crystal	space group	method	remark	result
Na8SrZnW2N8	No. 5	hybrid DFT (HSE06)	-	unit cell volume (40 atoms) 606.4 Å³
BaRu2BP	No. 107	HISS	-	unit cell volume 185.4 Å³; number of formula units Z 2; volume per atom 18.54 Å³
Sb(NH2)Se	No. 71	r²SCAN+rVV10	-	unit cell volume (Z = 4) 328.8 Å³
VMnIr2	No. 123	DFT (r2SCAN)	doubtful	unit cell volume (4 atoms) 54.61 Å³
Be4AlO4N	No. 156	DFT (r2SCAN)	-	unit cell volume 72.70 Å³; number of atoms in the cell 10
La2Se3	No. 62	hybrid DFT (HSE06)	-	cell volume 563.0 Å³; number of atoms in the cell 20
Zn5Hg2S6Se	No. 44	DFT (r2SCAN)	-	unit-cell volume (Z = 2) 607.3 Å³
HfNbO4	P21/c	DFT (PBEsol)	-	conventional cell volume 144.3 Å³; number of atoms in the cell 12
wurtz-stannite AgCd2GaS4	-	r²SCAN+rVV10	-	unit cell volume (16 atoms) 370.1 Å³
Bi2O2Te	No. 164	hybrid DFT (HSE06)	-	volume of the unit cell (5 atoms) 104.4 Å³
In4BiSb3	No. 215	PET-OMat-S (machine-learned potential)	-	volume of the conventional unit cell (Z = 1) 299.8 Å³; volume per atom 37.47 Å³
EuCd4Zn	P-62m	PBE+U	-	unit cell volume (Z = 3) 435.1 Å³
Ga5P2As2Sb	No. 160	GFN1-xTB (tight binding)	-	unit cell volume (hexagonal axes) 728.7 Å³; number of formula units Z 3; volume per atom 24.29 Å³
In3GaP3As	No. 6	PET-MAD-S 1.6 (machine-learned potential)	-	unit cell volume 199.8 Å³; number of formula units Z 1; volume per atom 24.98 Å³
SrMg2As2	P-3m1	r²SCAN+rVV10	-	unit cell volume (Z = 1) 123.9 Å³
Sc6Zn2CS	C2/m	r²SCAN+rVV10	-	volume of the conventional unit cell 377.2 Å³; number of atoms in the cell 20; volume per atom 18.86 Å³
Ga3AlP3N	Pmm2	WC	-	cell volume 141.7 Å³; number of atoms in the cell 8; volume per atom 17.71 Å³
GdBi3Fe4O12	No. 6	r²SCAN+U	-	unit cell volume 238.2 Å³; number of formula units Z 1
Ce8VS17	C2/m	DFT (r2SCAN)	-	unit cell volume (52 atoms) 1177 Å³
Zr3TiFe4H4	Fmm2	r²SCAN+rVV10	doubtful: the cells may be in different spin or electronic states, so their differences needn't come from the stated change	unit cell volume 535.9 Å³; number of atoms in the cell 48; volume per atom 11.16 Å³
Li2Mg(CO3)2	P-1	DFT (r2SCAN)	-	cell volume 102.5 Å³; number of atoms in the cell 11; volume per atom 9.320 Å³
LiAuS	No. 70	DFT (PBE)	-	unit cell volume 935.0 Å³; number of atoms in the cell 48
olivine FePO4	Pnma	DFT (PBEsol)	not the ground state	cell volume 264.0 Å³; number of formula units Z 4
CaO4Br2	No. 68	rVV10	-	unit-cell volume (Z = 4) 447.5 Å³